Calculated properties

Q: What does r2SCAN+D4 give for CdMoTeO6 (P-42_1m, tetragonal)?
A: The total spin moment is 0.00 μB per formula unit.